At the PBEsol with spin–orbit coupling level, rock-salt ThP shows an electron–phonon coupling constant λ of 0.32, a relative contribution of the three lowest phonon branches to λ of 68 %, a superconducting transition temperature of 0.00 K, an anisotropic superconducting transition temperature of 0.00 K, an electronic specific heat coefficient γ including electron-phonon enhancement of 4.3 mJ/(K² mol of formula units) and a total density of states at E_F (spin up + spin down) of 0.69 per eV per atom.
According to DFT (r2SCAN), Cu8Si (space group I4/mmm) has an electron–phonon coupling constant λ of 0.24, a relative contribution of the three lowest phonon branches to λ of 23 %, a superconducting transition temperature of 0.00 K, an anisotropic superconducting transition temperature of 0.00 K, an electronic specific heat coefficient γ including electron-phonon enhancement of 7.4 mJ/(K² mol of formula units) and a total density of states at E_F (spin up + spin down) of 0.28 per eV per atom.
At the DFT (r2SCAN) level, MgTiRh (space group P4/nmm) shows an electron–phonon coupling constant λ of 0.29, a relative contribution of the three lowest phonon branches to λ of 22 %, a superconducting transition temperature of 0.00 K, an anisotropic superconducting transition temperature of 0.00 K, an electronic specific heat coefficient γ including electron-phonon enhancement of 4.7 mJ/(K² mol of formula units) and a total density of states at E_F (spin up + spin down) of 0.51 per eV per atom.
At the DFT (r2SCAN) level, ScOsGe (space group #189) shows an electron–phonon coupling constant λ of 0.35, a relative contribution of the three lowest phonon branches to λ of 25 %, a superconducting transition temperature of 0.00 K, an anisotropic superconducting transition temperature of 0.37 K, an electronic specific heat coefficient γ including electron-phonon enhancement of 2.1 mJ/(K² mol of formula units) and a total density of states at E_F (spin up + spin down) of 0.22 per eV per atom.
According to PBEsol with spin–orbit coupling, La2IrIn8 (space group #123) has an electron–phonon coupling constant λ of 0.37, a relative contribution of the three lowest phonon branches to λ of 16 %, a superconducting transition temperature of 0.00 K, an anisotropic superconducting transition temperature of 0.00 K, an electronic specific heat coefficient γ including electron-phonon enhancement of 15 mJ/(K² mol of formula units) and a total density of states at E_F (spin up + spin down) of 0.42 per eV per atom.
At the DFT (r2SCAN) level, Heusler Cu2TiAl shows an electron–phonon coupling constant λ of 0.28, a relative contribution of the three lowest phonon branches to λ of 52 %, a superconducting transition temperature of 0.00 K, an anisotropic superconducting transition temperature of 0.00 K, an electronic specific heat coefficient γ including electron-phonon enhancement of 4.9 mJ/(K² mol of formula units) and a total density of states at E_F (spin up + spin down) of 0.40 per eV per atom.
According to DFT (r2SCAN), YPdCuSi2 (space group #119) has an electron–phonon coupling constant λ of 0.30, a relative contribution of the three lowest phonon branches to λ of 28 %, a superconducting transition temperature of 0.00 K, an anisotropic superconducting transition temperature of 0.00 K, an electronic specific heat coefficient γ including electron-phonon enhancement of 4.9 mJ/(K² mol of formula units) and a total density of states at E_F (spin up + spin down) of 0.32 per eV per atom.
According to DFT (r2SCAN), IrSb (space group P63/mmc) has an electron–phonon coupling constant λ of 0.89, a relative contribution of the three lowest phonon branches to λ of 66 %, a superconducting transition temperature of 4.2 K, an anisotropic superconducting transition temperature of 4.6 K, a Tc (McMillan) of 4.4 K and an Allen–Dynes T_c of 4.6 K.
According to DFT (r2SCAN), FeAl3Si2 (space group #60) has an electron–phonon coupling constant λ of 0.51, a relative contribution of the three lowest phonon branches to λ of 10 %, a superconducting transition temperature of 2.1 K, an anisotropic superconducting transition temperature of 2.2 K, a Tc (McMillan) of 2.4 K and an Allen–Dynes T_c of 2.4 K.
At the DFT (r2SCAN) level, Ta4Nb (space group #87) shows an electron–phonon coupling constant λ of 1.10, a relative contribution of the three lowest phonon branches to λ of 31 %, a superconducting transition temperature of 10 K, an anisotropic superconducting transition temperature of 10 K, a Tc (McMillan) of 10 K and an Allen–Dynes T_c of 11 K. In experiments on Nb0.2Ta0.8 (alloy, Im-3m), the superconducting temperature is 4.65 K.
At the DFT (r2SCAN) level, Ti3SiO (space group #63) shows an electron–phonon coupling constant λ of 0.26, a relative contribution of the three lowest phonon branches to λ of 19 %, a superconducting transition temperature of 0.00 K, an anisotropic superconducting transition temperature of 0.00 K, an electronic specific heat coefficient γ including electron-phonon enhancement of 5.3 mJ/(K² mol of formula units) and a total density of states at E_F (spin up + spin down) of 0.36 per eV per atom.
According to DFT (r2SCAN), HoAu2 (space group #139) has an electron–phonon coupling constant λ of 0.22, a relative contribution of the three lowest phonon branches to λ of 44 %, a superconducting transition temperature neglecting 4f magnetic moments of 0.00 K, a superconducting transition temperature from an anisotropic calculation without 4f moments of 0.00 K, an electronic specific heat coefficient γ including electron-phonon enhancement of 2.8 mJ/(K² mol of formula units) and a total density of states at E_F (spin up + spin down) of 0.33 per eV per atom.